Computed values

Calculations on V_Hf in HfS2 (R-3m) with r2SCAN+rVV10 with HSE06 band edges (remark: further charges may be stable) yield a transition level ε(+2/0) measured from the VBM of 0.45 eV, a transition level ε(+2/0) measured down from the CBM of 1.33 eV, a transition level ε(−2/−4) measured from the VBM of 1.36 eV and a transition level ε(−2/−4) measured down from the CBM of 0.41 eV.
With r2SCAN+rVV10, we obtain for a-TeO2-Li2O-TiO2 (molar ratio 80:15:5) (remark: a learned potential made the glass) a cv (harmonic, 500 K) of 0.495 J/g·K and a cv (harmonic, 600 K) of 0.510 J/g·K.
With r2SCAN meta-GGA, we obtain for SnNbF6 (C2/m) an energy above the hull (EAH) of 100 meV/atom, an E_coh per atom of 4.74 eV/atom, a ρ_calc of 3.62 g/cm3 and a formation enthalpy with spin-orbit coupling of -2.864 eV/atom.
With r2SCAN meta-GGA, we obtain for Al9Ir2Y (I4_1/amd) an average imaginary part of the interband relative permittivity (800–2500 nm) of 47.
Calculations on V2NbTlO8 (Pnma) with r2SCAN meta-GGA yield a hole eff. mass (b direction) of 9.7 m₀, a hole effective mass along the c axis of 10 m₀ and a hole effective mass along the a axis of 32 m₀.
Calculations on Ba2ScNpO6 (C2/m) with r2SCAN meta-GGA yield a magnetic moment of 0.20 μB/atom.
Calculations on TiMn7Ca3Sr5O24 (Cm) with r2SCAN+U shifted to the HSE06 gap yield a computed blueshift of the absorption onset from the bandgap of 0.33 eV, a threshold energy for direct absorption of 10 per micrometer of 2.54 eV, a coefficient of direct absorption for 589 nm light of 0.0089 per μm and a theoretical maximum power conversion efficiency of a 0.5 μm thick solar cell from direct absorption of 13.7 %.
With r2SCAN+rVV10 with HSE06 band edges, we obtain for a CuAl(10-1) contact to Ta3N5(001) (remark: this method failed a lab check: a barrier's change between two metals on one substrate) an n-type SBH of 0.11 eV and a p-type SBH of 2.13 eV.
Calculations on YPd8Au2 (C2/m) with r2SCAN meta-GGA yield an interband contribution to ε2 at 3 eV of 11 and an interband contribution to ε2 at 5 eV of 5.9.
Calculations on CuYSrTeS2 (Cmcm) with r2SCAN+SOC (remark: The undoped crystal's own electrons and holes change the coefficient by 10 μV/K or more up to 10¹⁸ per cm³ at 900 K, and the second set's often at heavier doping and lower temperature too. Those values hang on the gap, and on giving electrons and holes the same relaxation time. r2SCAN usually makes a gap too narrow. HSE06 gives these bands a gap of 1.42 eV) yield an undoped electrical conductivity over relaxation time at 600 K of 0.00069 ×10¹⁸ per Ω m s and an undoped electrical conductivity over relaxation time at 900 K of 0.025 ×10¹⁸ per Ω m s.
Calculations on Ta3In (Pm-3n) (partner: MgO(001)) with r2SCAN+rVV10 yield a r2SCAN+rVV10 work of adhesion to MgO(001) of 1.04 J m⁻², a wetting ratio Wad/2γ with MgO(001) (r²SCAN+rVV10) of 0.23 and a specific interfacial energy σ with the (001) face of MgO calculated using r2SCAN+rVV10 of 2.53 J m⁻².
Calculations on Al6CuIr3 (P3m1) (same cell size and shape as Ni3CuAl6) with r2SCAN meta-GGA yield a DOS within ~0.2 eV of EF of 0.355 states/eV per atom.
With r2SCAN meta-GGA, we obtain for Zr6Ag7F31 (R-3) (remark: has imaginary modes) a maximum imaginary frequency in the phonon spectrum (given as negative) of -114 cm-1, a maximum phonon wavenumber of 597 cm-1 and a highest LO phonon frequency at Γ of 597 cm-1.
Calculations on Pb3Zr2TiO9 (Cm) with HSE06 hybrid DFT yield a computed largest energy gap near the Fermi level of 3.785 eV and a computed energy gap between occupied and unoccupied states of 3.785 eV.
Calculations on electrons in Ca3Al2N4 (C2/c) with HSE06+SOC yield a Seebeck coefficient at 900 K and a carrier concentration of 1e+18 cm⁻³ of -666 μV K⁻¹, a Seebeck coefficient at 900 K and a carrier concentration of 1e+19 cm⁻³ of -469 μV K⁻¹, a Seebeck coefficient at 900 K and a carrier concentration of 1e+20 cm⁻³ of -274 μV K⁻¹ and a Seebeck coefficient at 900 K and a carrier concentration of 1e+21 cm⁻³ of -110 μV K⁻¹.
Calculations on CuPt3Ca2Si4 (P-4m2) with r2SCAN meta-GGA yield an EPC constant λ of 0.55, a percentage of the electron-phonon coupling constant λ from the three lowest branches of 36 %, a superconducting Tc of 1.3 K, an anisotropic Tc of 1.4 K, a superconducting transition temperature from the McMillan formula of 1.6 K and a superconducting transition temperature from the Allen–Dynes formula of 1.7 K.
With r2SCANh, we obtain for bcc Ba a lattice constant a of 5.107 Å. As measured, Ba (Im-3m) has a = 5.01 Å (bcc, 298 K).
With r2SCAN+U+rVV10, we obtain for V2Tl5Cl12 (P-1) a volume of 29.8 Å^3/atom.
With r2SCAN meta-GGA, we obtain for hexagonal NiMg2 an interband contribution to ε2 at 3 eV of 13 and an interband contribution to ε2 at 5 eV of 2.9.
Calculations on N on O's site in Ca3Al2O6 (I4/mmm) (site 4e at 0 0 0.3) with HSE06 hybrid DFT yield a transition level ε(+1/0) measured from the VBM of 0.21 eV, a transition level ε(+1/0) measured down from the CBM of 3.99 eV, a transition level ε(0/−1) measured from the VBM of 1.37 eV and a transition level ε(0/−1) measured down from the CBM of 2.84 eV.
With r2SCAN meta-GGA, we obtain for TbKP4O12 (P2_1) (remark: signs depend on the cell's orientation) a piezoelectric coefficient d34 of -3.2 pC/N and a piezoelectric coefficient d36 of -1.7 pC/N.
With HISS, we obtain for ZnHg3S4 (P-43m) a computed min. direct gap of 1.430 eV.
Calculations on a sheet of ZrSeTe (C2/m) (1 layer) with TM yield an electron work function of 4.96 eV.
With PBEsol+DMFT, we obtain for Mo2ZrC2 (Immm) a maximum PM-phase persistent d-shell moment of 0.104 μB, a largest instantaneous d-shell magnetic moment of 1.737 μB and a quasiparticle mass enhancement 1/Z of 1.088.